DFT results

- Ba₂Y₃Se₆ (C2/m, monoclinic): r2SCAN+rVV10 average partial charge on barium by Bader partitioning 1.38 e, average partial charge on yttrium by Bader partitioning 1.91 e, average partial charge on selenium by Bader partitioning -1.41 e
- C₈H₈CuN₆O₄ (P2₁/c, monoclinic): r2SCAN+rVV10 average partial charge on copper by Bader partitioning 1.12 e, average partial charge on carbon by Bader partitioning 0.86 e, average partial charge on oxygen by Bader partitioning -0.85 e, average partial charge on nitrogen by Bader partitioning -0.99 e, average partial charge on hydrogen by Bader partitioning 0.17 e
- LiTlTc₂O₈ (C2/m, monoclinic): r²SCAN average partial charge on lithium by Bader partitioning 0.92 e, average partial charge on thallium by Bader partitioning 0.91 e, average partial charge on technetium by Bader partitioning 2.60 e, average partial charge on oxygen by Bader partitioning -0.88 e
- Co₂Ir (Immm, orthorhombic): r²SCAN average partial charge on cobalt by Bader partitioning 0.34 e, average partial charge on iridium by Bader partitioning -0.69 e
- Ba₂Au₄In₃Sn (P4̄m2, tetragonal): r²SCAN average partial charge on barium by Bader partitioning 1.33 e, average partial charge on gold by Bader partitioning -1.03 e, average partial charge on indium by Bader partitioning 0.41 e, average partial charge on tin by Bader partitioning 0.22 e
- CaRhGe (P4/nmm, tetragonal): r²SCAN average partial charge on calcium by Bader partitioning 1.34 e, average partial charge on rhodium by Bader partitioning -0.71 e, average partial charge on germanium by Bader partitioning -0.62 e
- KLiPu2Cl8 (P2/m): r2SCAN+U average partial charge on potassium by Bader partitioning 0.86 e, average partial charge on lithium by Bader partitioning 0.93 e, average partial charge on plutonium by Bader partitioning 2.08 e, average partial charge on chlorine by Bader partitioning -0.74 e
- Lu₃Pd₅ (Cmcm, orthorhombic): r²SCAN average partial charge on lutetium by Bader partitioning 1.67 e, average partial charge on palladium by Bader partitioning -1.00 e
- Na₂TlYF₈ (Pmmm, orthorhombic): r²SCAN average partial charge on sodium by Bader partitioning 0.91 e, average partial charge on thallium by Bader partitioning 1.97 e, average partial charge on yttrium by Bader partitioning 2.41 e, average partial charge on fluorine by Bader partitioning -0.78 e
- La8Sn2Si (C2/m): r²SCAN average partial charge on lanthanum by Bader partitioning 0.72 e, average partial charge on tin by Bader partitioning -1.88 e, average partial charge on silicon by Bader partitioning -2.03 e
- Ba₆Sr₁₀Ca (P3̄1m, trigonal): r²SCAN average partial charge on barium by Bader partitioning 0.28 e, average partial charge on strontium by Bader partitioning -0.09 e, average partial charge on calcium by Bader partitioning -0.76 e
- CsIrZnH6 (P312): r²SCAN average partial charge on cesium by Bader partitioning 0.83 e, average partial charge on iridium by Bader partitioning 0.15 e, average partial charge on zinc by Bader partitioning 0.94 e, average partial charge on hydrogen by Bader partitioning -0.32 e
- Ti₅WAl₂ (I4/mmm, tetragonal): r²SCAN average partial charge on titanium by Bader partitioning 0.86 e, average partial charge on tungsten by Bader partitioning -2.52 e, average partial charge on aluminum by Bader partitioning -0.88 e
- FeCo2Pt6 (Fmmm): r²SCAN average partial charge on iron by Bader partitioning 0.94 e, average partial charge on cobalt by Bader partitioning 0.62 e, average partial charge on platinum by Bader partitioning -0.36 e
- Hf₂RhIn (P4/mmm, tetragonal): r²SCAN average partial charge on hafnium by Bader partitioning 1.20 e, average partial charge on rhodium by Bader partitioning -1.58 e, average partial charge on indium by Bader partitioning -0.82 e
- Sr2NI (R-3m): r2SCAN+rVV10 average partial charge on strontium by Bader partitioning 1.42 e, average partial charge on nitrogen by Bader partitioning -2.01 e, average partial charge on iodine by Bader partitioning -0.82 e